Calculated properties

- tetragonal ordered CoGa₀.₇₅Al₀.₂₅ (P4/mmm): r2SCAN energy above hull 0.0 meV/atom, cohesive energy 4.15 eV/atom, states at Fermi level 0.30 per eV per atom, unenhanced Sommerfeld coefficient 1.40 mJ/(mol K²), density 8.48 g/cm³
- NiGaSn (F-43m): PBEsol+DMFT electronic heat capacity coefficient γ 2.541 mJ/(mol K²)
- AlTi₂C MAX phase (P6₃/mmc), +1.5% equibiaxial strain in (101̄0): PBEsol+DMFT electronic heat capacity coefficient γ 3.336 mJ/(mol K²); vs measured: unstrained AlTi2C (MAX phase, P63/mmc): Sommerfeld coefficient = 4.6 mJ/(mol K²) (low-temperature heat capacity)
- tetragonal Fe₃Cu₂Sr₄O₈Se₂ (I4/mmm): r2SCAN isochoric heat capacity (50 K) 103 J/(mol K), isochoric heat capacity (100 K) 230 J/(mol K), isochoric heat capacity (200 K) 357 J/(mol K), isochoric heat capacity (298 K) 410 J/(mol K), isochoric heat capacity (600 K) 456 J/(mol K), isochoric heat capacity (1000 K) 467 J/(mol K)
- Ba2ScInS5 (Cmc21): r2SCAN+rVV10 isochoric heat capacity (50 K) 65.7 J/(mol K), isochoric heat capacity (100 K) 135.0 J/(mol K), isochoric heat capacity (200 K) 191.7 J/(mol K), isochoric heat capacity (298 K) 208.8 J/(mol K), isochoric heat capacity (600 K) 220.5 J/(mol K), isochoric heat capacity (1000 K) 223.2 J/(mol K)
- monoclinic Y₆SbAs₂Te₃ (C2/m): r2SCAN+rVV10 energy above hull 14 meV/atom, cohesive energy 5.23 eV/atom, states at Fermi level 0.34 per eV per atom, unenhanced Sommerfeld coefficient 9.5 mJ/(mol K²), density 5.96 g/cm³, formation energy with spin-orbit coupling -1.682 eV/atom
- Zn4GaAl4 (I4/mmm): r2SCAN energy above hull 59 meV/atom, cohesive energy 2.51 eV/atom, states at Fermi level 0.36 per eV per atom, unenhanced Sommerfeld coefficient 7.65 mJ/(mol K²), density 5.23 g/cm³
- NiTeS2 (R-3m), (11-20) surface, 3.4 Å film: PBEsol+DMFT electronic heat capacity coefficient γ 5.384 mJ/(mol K²)
- tetragonal titanium tungsten nitride TiW₂N (P4/nmm): PBEsol+DMFT electronic heat capacity coefficient γ 6.356 mJ/(mol K²)
- cubic V (Pm3̄n): r2SCAN energy above hull 41 meV/atom, cohesive energy 4.63 eV/atom, states at Fermi level 0.75 per eV per atom, unenhanced Sommerfeld coefficient 1.78 mJ/(mol K²), density 6.26 g/cm³; vs measured: V (Im-3m): cohesive energy = 5.31 eV per atom (0 K); V (bcc, Im-3m): Sommerfeld coefficient = 9.8 mJ/(mol K²); V (cubic, Im-3m): density = 6 g/cm³
- Nb5SnGe2 (I4/mcm): r2SCAN energy above hull 0.0 meV/atom, cohesive energy 5.84 eV/atom, states at Fermi level 0.47 per eV per atom, unenhanced Sommerfeld coefficient 8.88 mJ/(mol K²), density 8.56 g/cm³, formation energy with spin-orbit coupling -0.447 eV/atom
- In3Ga3Sn8 (Immm): r2SCAN energy above hull 135 meV/atom, cohesive energy 2.85 eV/atom, states at Fermi level 0.49 per eV per atom, unenhanced Sommerfeld coefficient 16.2 mJ/(mol K²), density 6.82 g/cm³, formation energy with spin-orbit coupling 0.137 eV/atom
- tetragonal In₂PtNiMg₂Li₂ (P4̄m2): r2SCAN energy above hull 5 meV/atom, cohesive energy 3.19 eV/atom, states at Fermi level 0.34 per eV per atom, unenhanced Sommerfeld coefficient 6.32 mJ/(mol K²), density 7.01 g/cm³, formation energy with spin-orbit coupling -0.475 eV/atom
- Sr2Rh4ZnGa3 (P-4m2): r2SCAN energy above hull 20 meV/atom, cohesive energy 4.20 eV/atom, states at Fermi level 0.37 per eV per atom, unenhanced Sommerfeld coefficient 8.7 mJ/(mol K²), density 7.57 g/cm³
- Sc5Ge3 (I4/mcm): r2SCAN energy above hull 90 meV/atom, cohesive energy 4.80 eV/atom, states at Fermi level 0.68 per eV per atom, unenhanced Sommerfeld coefficient 12.88 mJ/(mol K²), density 4.55 g/cm³
- Co3Si2 (R-3m): PBEsol+DMFT electronic heat capacity coefficient γ 22.555 mJ/(mol K²)
- Ba2Au6ZnSn (C2/m): r2SCAN energy above hull 74 meV/atom, cohesive energy 3.47 eV/atom, states at Fermi level 0.31 per eV per atom, unenhanced Sommerfeld coefficient 7.2 mJ/(mol K²), density 10.52 g/cm³, formation energy with spin-orbit coupling -0.527 eV/atom
- CaRh2Sb2 (P4/nmm): r2SCAN energy above hull 44 meV/atom, cohesive energy 4.35 eV/atom, states at Fermi level 0.51 per eV per atom, unenhanced Sommerfeld coefficient 6.00 mJ/(mol K²), density 7.63 g/cm³, formation energy with spin-orbit coupling -0.731 eV/atom
- cubic intermetallic Mg₁₆TiAl₁₂ (I4̄3m), element: Ti: r2SCAN, harmonic, at constant volume harmonic heat capacity at 298 K by r2SCAN 664 J/(mol K)
- monoclinic intermetallic Ag₂Au₈Al (C2/m): r2SCAN energy above hull 22 meV/atom, cohesive energy 3.45 eV/atom, states at Fermi level 0.27 per eV per atom, unenhanced Sommerfeld coefficient 6.9 mJ/(mol K²), density 15.95 g/cm³, formation energy with spin-orbit coupling -0.114 eV/atom
- hexagonal intermetallic Be₅Ti (P6/mmm): PBEsol entropy at 298.15 K 70.56 J/(mol K)
- HfP2S6 (R3): r2SCAN+rVV10 vibrational entropy (50 K) 26.1 J/(mol K), vibrational entropy (100 K) 75.6 J/(mol K), vibrational entropy (200 K) 166.5 J/(mol K), vibrational entropy (298 K) 236.7 J/(mol K), vibrational entropy (600 K) 378.9 J/(mol K), vibrational entropy (1000 K) 490.5 J/(mol K)
- tetragonal ordered HfIrCoIn₀.₅Ga₀.₅ (P4̄m2), ordering with P4̄m2 symmetry, 67% of pairs unlike: PBEsol+DMFT electronic heat capacity coefficient γ 7.956 mJ/(mol K²)
- SrIn6Sn2 (P4/mmm): r2SCAN energy above hull 76 meV/atom, cohesive energy 2.68 eV/atom, states at Fermi level 0.41 per eV per atom, unenhanced Sommerfeld coefficient 8.82 mJ/(mol K²), density 6.50 g/cm³, formation energy with spin-orbit coupling -0.156 eV/atom